SrGaAlSe4 (P4/nbm) / r2SCAN+rVV10 / isochoric heat capacity (50 K) 61.6 J/(mol K) / isochoric heat capacity (100 K) 113.4 J/(mol K) / isochoric heat capacity (200 K) 151.2 J/(mol K) / isochoric heat capacity (298 K) 163.1 J/(mol K) / isochoric heat capacity (600 K) 171.5 J/(mol K) / isochoric heat capacity (1000 K) 173.6 J/(mol K)
SrCo2F6 (P-31m) / r2SCAN+U / isochoric heat capacity (50 K) 43.2 J/(mol K) / isochoric heat capacity (100 K) 101.7 J/(mol K) / isochoric heat capacity (200 K) 170.1 J/(mol K) / isochoric heat capacity (298 K) 196.2 J/(mol K) / isochoric heat capacity (600 K) 216.9 J/(mol K) / isochoric heat capacity (1000 K) 221.4 J/(mol K)
MnB4 (Pnnm) / r²SCAN / isochoric heat capacity (50 K) 1.0 J/(mol K) / isochoric heat capacity (100 K) 10.0 J/(mol K) / isochoric heat capacity (200 K) 41.5 J/(mol K) / isochoric heat capacity (298 K) 69.0 J/(mol K) / isochoric heat capacity (600 K) 105.0 J/(mol K) / isochoric heat capacity (1000 K) 117.0 J/(mol K)
delafossite CuRhO2 (R-3m) / r²SCAN / isochoric heat capacity (50 K) 14.0 J/(mol K) / isochoric heat capacity (100 K) 31.2 J/(mol K) / isochoric heat capacity (200 K) 58.0 J/(mol K) / isochoric heat capacity (298 K) 74.4 J/(mol K) / isochoric heat capacity (600 K) 92.0 J/(mol K) / isochoric heat capacity (1000 K) 96.8 J/(mol K)
Mg8Pt4B (Fd-3m) / r²SCAN / isochoric heat capacity (50 K) 87 J/(mol K) / isochoric heat capacity (100 K) 181 J/(mol K) / isochoric heat capacity (200 K) 265 J/(mol K) / isochoric heat capacity (298 K) 294 J/(mol K) / isochoric heat capacity (600 K) 316 J/(mol K) / isochoric heat capacity (1000 K) 321 J/(mol K)
Ba2CrS3 (Pnma) / r2SCAN+rVV10 / isochoric heat capacity (50 K) 51.0 J/(mol K) / isochoric heat capacity (100 K) 99.6 J/(mol K) / isochoric heat capacity (200 K) 132.6 J/(mol K) / isochoric heat capacity (298 K) 141.6 J/(mol K) / isochoric heat capacity (600 K) 147.6 J/(mol K) / isochoric heat capacity (1000 K) 148.8 J/(mol K)
heazlewoodite (Ni3S2) / r²SCAN / isochoric heat capacity (50 K) 16.0 J/(mol K) / isochoric heat capacity (100 K) 54.5 J/(mol K) / isochoric heat capacity (200 K) 96.5 J/(mol K) / isochoric heat capacity (298 K) 110.5 J/(mol K) / isochoric heat capacity (600 K) 121.0 J/(mol K) / isochoric heat capacity (1000 K) 123.5 J/(mol K) [lab value: heat capacity 117.7 J/(mol K) (single crystal, 298 K)]
SrInF5 (C2/c) / r²SCAN / isochoric heat capacity (50 K) 27.3 J/(mol K) / isochoric heat capacity (100 K) 74.9 J/(mol K) / isochoric heat capacity (200 K) 130.9 J/(mol K) / isochoric heat capacity (298 K) 151.9 J/(mol K) / isochoric heat capacity (600 K) 168.7 J/(mol K) / isochoric heat capacity (1000 K) 172.2 J/(mol K)
BaZn5 (Cmcm) / r²SCAN / isochoric heat capacity (50 K) 64.8 J/(mol K) / isochoric heat capacity (100 K) 115.2 J/(mol K) / isochoric heat capacity (200 K) 139.2 J/(mol K) / isochoric heat capacity (298 K) 144.6 J/(mol K) / isochoric heat capacity (600 K) 148.2 J/(mol K) / isochoric heat capacity (1000 K) 149.4 J/(mol K)
Zr2NiP2 (P63/mmc) / r²SCAN / isochoric heat capacity (50 K) 19.5 J/(mol K) / isochoric heat capacity (100 K) 57.0 J/(mol K) / isochoric heat capacity (200 K) 95.5 J/(mol K) / isochoric heat capacity (298 K) 109.5 J/(mol K) / isochoric heat capacity (600 K) 120.5 J/(mol K) / isochoric heat capacity (1000 K) 123.0 J/(mol K)
RbCaSb (P4/nmm) / r2SCAN+rVV10 / isochoric heat capacity (50 K) 40.8 J/(mol K) / isochoric heat capacity (100 K) 60.6 J/(mol K) / isochoric heat capacity (200 K) 70.5 J/(mol K) / isochoric heat capacity (298 K) 72.9 J/(mol K) / isochoric heat capacity (600 K) 74.4 J/(mol K) / isochoric heat capacity (1000 K) 74.7 J/(mol K)
AgTeO2(NO3) (Pbcn) / r²SCAN / isochoric heat capacity (50 K) 48.0 J/(mol K) / isochoric heat capacity (100 K) 84.8 J/(mol K) / isochoric heat capacity (200 K) 120.0 J/(mol K) / isochoric heat capacity (298 K) 141.6 J/(mol K) / isochoric heat capacity (600 K) 175.2 J/(mol K) / isochoric heat capacity (1000 K) 188.8 J/(mol K)
TmRh3C (Pm-3m) / r²SCAN / isochoric heat capacity (50 K) 37.5 J/(mol K) / isochoric heat capacity (100 K) 76.0 J/(mol K) / isochoric heat capacity (200 K) 102.0 J/(mol K) / isochoric heat capacity (298 K) 112.0 J/(mol K) / isochoric heat capacity (600 K) 121.0 J/(mol K) / isochoric heat capacity (1000 K) 123.5 J/(mol K)
γ-Sn3N4 / r²SCAN / isochoric heat capacity (50 K) 18.2 J/(mol K) / isochoric heat capacity (100 K) 49.7 J/(mol K) / isochoric heat capacity (200 K) 98.7 J/(mol K) / isochoric heat capacity (298 K) 128.1 J/(mol K) / isochoric heat capacity (600 K) 160.3 J/(mol K) / isochoric heat capacity (1000 K) 169.4 J/(mol K)
Ca3MoN3 (Cmcm) / r²SCAN / isochoric heat capacity (50 K) 18.9 J/(mol K) / isochoric heat capacity (100 K) 67.2 J/(mol K) / isochoric heat capacity (200 K) 121.8 J/(mol K) / isochoric heat capacity (298 K) 144.9 J/(mol K) / isochoric heat capacity (600 K) 165.9 J/(mol K) / isochoric heat capacity (1000 K) 171.5 J/(mol K)
Ho(CH3ON)2(HCO2)3 (C2) / r²SCAN / isochoric heat capacity (50 K) 72 J/(mol K) / isochoric heat capacity (100 K) 168 J/(mol K) / isochoric heat capacity (200 K) 250 J/(mol K) / isochoric heat capacity (298 K) 300 J/(mol K) / isochoric heat capacity (600 K) 418 J/(mol K) / isochoric heat capacity (1000 K) 503 J/(mol K)